{"compound": "tetragonal NaTlPo", "space_group": "P4/nmm", "method": "r2SCAN+rVV10", "mean atoms-in-molecules (AIM) charge on Na [e]": 0.81, "mean atoms-in-molecules (AIM) charge on Tl [e]": 0.29, "mean atoms-in-molecules (AIM) charge on Po [e]": -1.10}
{"compound": "Sc4SiN3", "space_group": "C2/m", "system": "(20-1) surface", "method": "r2SCAN", "surface energy σ [J/m²]": 1.6}
{"compound": "amorphous In65Ge22Zn13 oxide", "method": "r2SCAN+rVV10", "remark": "a learned potential made the glass", "κ_min (Cahill-Pohl, 300 K) [W/m-K]": 0.90, "high-temperature limit of the Cahill-Pohl minimum thermal conductivity [W/m-K]": 1.0, "P-wave velocity VP [km/s]": 4.98, "transverse acoustic velocity [km/s]": 2.49}
{"compound": "trigonal BaRuTeO6", "space_group": "P312", "method": "GW (G0W0@r2SCAN)", "theoretical minimum direct band gap [eV]": 1.80, "QP weight at the VBM": 0.71, "QP weight at the CBM": 0.71}